First-principles data

NaCl-type lithium iodide by rSCAN -> unit-cell volume 219.6 Å³, number of formula units Z 4
HgSb4Se7 [#12] by r2SCAN+rVV10 -> conventional cell volume (Z = 2) 657.8 Å³, volume per atom 27.41 Å³
rhombohedral NiLa2MnO6 [#148] by HSE06 -> unit cell volume (hexagonal axes) 345.6 Å³, number of atoms in the cell 30
ReMn2Ga [#225] by vdW-DF-cx -> unit cell volume 196.9 Å³, number of formula units Z 4
Co2CuAl3 [#12] by EAM (force field) (remark: doubtful: it relaxed to a cell whose proportions differ from the given one's by over 8%) -> unit-cell volume (Z = 2) 167.0 Å³
AlB2-type chromium diboride [#191] by PBEsol -> volume of the conventional unit cell (Z = 1) 22.12 Å³
antifluorite dipotassium telluride by PBE -> cell volume V 556.7 Å³, number of atoms in the cell 12
Co2NbGa [Fm-3m] by r2SCAN -> cell volume V 207.8 Å³, number of formula units Z 4
TiAlGe [#63] by r2SCAN -> unit-cell volume 188.4 Å³, number of formula units Z 4
ZrRh2Pd [P4/mmm] by r2SCAN -> conventional cell volume (4 atoms) 61.68 Å³
Ca2PbO4 (dicalcium lead tetraoxide) [#69] by SevenNet-l3i5 (machine-learned potential) -> unit cell volume (28 atoms) 437.2 Å³
K2NaVO8 [I-42m] by r2SCAN -> unit-cell volume (Z = 2) 316.0 Å³